crystal & space group & theory & result \\
\hline
cubic Nb1 P1 Ru1 & No. 216 & LDA & cell volume (12 atoms) 189.5 Å³ \\
orthorhombic Al1 B2 Ga1 N4 & No. 38 & PBEsol & cell volume 131.3 Å³; number of formula units Z 2 \\
orthorhombic Ga1 Ru3 Y3 & No. 63 & r2SCAN & cell volume 577.9 Å³; number of formula units Z 4; volume per atom 20.64 Å³ \\
cubic C26 Y6 Zr21 & No. 225 & r2SCAN & cell volume (Z = 4) 2949 Å³; volume per atom 13.91 Å³ \\
tetragonal As1 Ti1 V1 & No. 129 & r²SCAN+D3(BJ)+SOC & cell volume 86.83 Å³; number of formula units Z 2 \\
LaH2I & R-3m & HSE06+D3(BJ) & cell volume (hexagonal axes, Z = 6) 468.9 Å³ \\
rhombohedral Al2 Se6 Zn3 & No. 146 & r²SCAN+rVV10 & cell volume (hexagonal axes) 776.8 Å³; number of formula units Z 3; volume per atom 23.54 Å³ \\
SrC6 & Pm-3m & WC & cell volume (7 atoms) 64.25 Å³ \\
rhombohedral As1 I6 In1 K2 & No. 146 & PET-OMAD-S (machine-learned potential) & cell volume (hexagonal axes) 1222 Å³; number of formula units Z 3 \\
tetragonal Al1 Mo1 V4 & No. 123 & PBEsol & cell volume 81.80 Å³; number of formula units Z 1; volume per atom 13.63 Å³ \\
cubic Al1 Cu1 & No. 198 & PET-OMAD-S (machine-learned potential) & cell volume 106.1 Å³; number of formula units Z 4 \\
monoclinic Ca1 F11 Rb1 Zr2 & No. 8 & r2SCAN & cell volume (30 atoms) 461.7 Å³; volume per atom 15.39 Å³ \\
Ag2CdO4 & I41/amd & r2SCAN & cell volume (Z = 4) 402.9 Å³; volume per atom 14.39 Å³ \\
monoclinic V1 W1 & No. 11 & r2SCAN & cell volume (Z = 2) 58.30 Å³ \\
cubic Mg1 Pt2 Sn3 & No. 224 & r2SCAN & cell volume (Z = 2) 257.3 Å³; volume per atom 21.44 Å³ \\
orthorhombic C1 N2 Nb2 Ru2 & No. 44 & PET-MAD-S 1.6 (machine-learned potential) & cell volume 158.1 Å³; number of atoms in the cell 14 \\